First-principles data

HSE06 predicts that B in place of Si at the interface of NiSi(101) on Si(111) (1.95×10¹⁴ per cm²) (remark: an idealized interface; the same calculation in r2SCAN failed its lab check) has an E_seg (from bulk Si) of -0.84 eV, an E_seg (relative to bulk NiSi) of -1.23 eV and a transfer energy from bulk Si to bulk NiSi of 0.39 eV.

LDA predicts that MgIn2 in P-62m (remark: doubtful: it includes the strain energy of another functional's geometry) has a heat of formation of -0.05 eV per atom.

r2SCAN gives Ba4OF6 in P42/nmc a principal EFG component V_zz at the Ba site of -10.9 ×10²¹ V/m², a quadrupole asymmetry parameter for barium of 0.49, a magnitude of the Ba quadrupole coupling constant of 62.4 MHz, a frequency of the uppermost Ba NQR line of 32.4 MHz, a principal EFG component V_zz at the O site of 1.50 ×10²¹ V/m² and a quadrupole asymmetry parameter for oxygen of 0.00.

r2SCAN+rVV10 gives C12H12CuN2O7S in P-1 a number of electrons in occupied 2p states per N atom of 3.7, a centre of gravity of the occupied N 2p states with respect to the top of the valence band of -6.18 eV, a number of electrons in occupied 1s states per H atom of 0.6, a centre of gravity of the occupied H 1s states with respect to the top of the valence band of -6.82 eV, a number of electrons in occupied 3d states per Cu atom of 9.2 and a centre of gravity of the occupied Cu 3d states with respect to the top of the valence band of -2.02 eV.

BLYP gives the (001) face of LaNiAu2 in Cmcm (15.0 Å film) (remark: doubtful: it includes the strain energy of another functional's geometry) a surface energy per unit area of 0.64 J m-2.

r2SCAN predicts that Y2HfO5 in Pnma has an ω_max of 853 cm-1, a frequency of the uppermost LO branch as q → 0 of 771 cm-1, a ⟨ω_ph⟩ of 325 cm-1, a Θ_D from the first moment of the phonon DOS of 624 K, a maximum phonon gap width Δω_max of 0 cm-1 and a zero-point vibrational energy (ZPVE) of 60.5 meV per atom.

r2SCAN+rVV10 gives ZnBeTe2 in Pmn21 (at 300 K) a κ_lat (a axis) of 20 W/m·K, a phonon thermal conductivity along b of 15 W/m·K and a κ_lat (c axis) of 16 W/m·K.

r2SCAN predicts that BaNi2In2 in C2/m has an interband contribution to ε_2 at 0.5 eV of 64, an interband contribution to ε_2 at 0.75 eV of 47, an interband contribution to ε_2 at 1 eV of 31, an interband contribution to ε_2 at 1.25 eV of 25, an interband contribution to ε_2 at 1.5 eV of 18 and an interband contribution to ε_2 at 2 eV of 14.

r2SCAN predicts that the (010) face of orthorhombic Y2Mo3O12 in Pbcn (terminated by 2 O, with 2 O, Mo and 2 Mo beneath) has a surface energy per unit area of 0.60 J m-2.

r2SCAN+rVV10 gives In2(C2O4)(SeO3)2·4H2O in P-1 a C11 of 54.1 GPa, a C12 of 15.9 GPa, a C13 of 24.5 GPa, a C22 of 39.8 GPa, a C23 of 24.6 GPa and a C33 of 119 GPa.

r2SCAN gives wolframite-type MgMoO4 in P2/c a magnitude of the Mo quadrupole coupling constant of 5.47 MHz and a frequency of the uppermost Mo NQR line of 1.45 MHz.

r2SCAN shifted to the HSE06 gap predicts that ScPuF6 in Fm-3m has a direct absorption onset at α = 10 μm⁻¹ of 5.97 eV, a 589 nm absorption coefficient due to k-conserving transitions of 0.00 per μm and a photovoltaic efficiency limit of a 0.5 μm film from direct optical transitions of 0.0 %.

r2SCAN gives the Mössbauer signal from 193Ir nuclei in Ti8Ir7Al15 in Imm2 an average isomer shift relative to Ir metal of 0.89 mm/s.

r2SCAN+U gives CaNiGe2O6 in P21/c a mean Bader atomic volume of calcium of 11.9 Å³, a mean Bader atomic volume of nickel of 8.8 Å³, a mean Bader atomic volume of germanium of 7.4 Å³ and a mean Bader atomic volume of oxygen of 13.5 Å³.

r2SCAN with HSE06 band edges predicts that Mn on Cu's site in AgCuIn2S4 in I-42m (remark: further charges may be stable) has a N_unpaired (q = +1) of 5.

r2SCAN predicts that Ca2BiF2 in I4/mmm has a C11 of 86.2 GPa, a C12 of 49.6 GPa, a C13 of 31.4 GPa, a C33 of 99.9 GPa, a C44 of 28.6 GPa and a C66 of 26.5 GPa.

r2SCAN gives BaCaSn2O6 in Pmc21 a convex hull distance ΔE_hull of 47 meV per atom, an energy of cohesion of 5.20 eV per atom, a ρ of 6.34 g/cm3 and a formation energy per atom including spin-orbit coupling of -2.430 eV per atom.

DD-RSH-CAM with spin-orbit coupling predicts that InGa3O6 in Cm has a calculated E_gap of 4.67 eV. In the lab, (In0.25Ga0.75)2O3 (alloy) shows a band gap of 4.55 eV (film).

PET-OMAD-S (machine-learned potential) predicts that In2GaAlN2P2 in Amm2 has a heat of formation of -0.23 eV per atom.

r2SCAN gives Y6PtP2S3 in C2/m a band center ε_3p − E_F of occupied S states of -4.95 eV.

r2SCAN predicts that Sc4Zr11GeS30 in C2/m has a shear modulus of elasticity of 21 GPa and a Young's modulus of elasticity of 53 GPa.

r2SCAN+U predicts that BaZnFeF7 in P21/c has a θ_CW of -3.6 K.

PBEsol gives the (110) face of Fe2AlSi in P4/mmm (11.8 Å film) a surface energy per unit area of 2.48 J m-2.

r2SCAN+rVV10 predicts that K2MgHfTe4 in P2/m has a minimum hafnium–tellurium bond distance d_min of 2.90 Å, a minimum magnesium–tellurium bond distance d_min of 2.95 Å and a minimum potassium–tellurium bond distance d_min of 3.41 Å.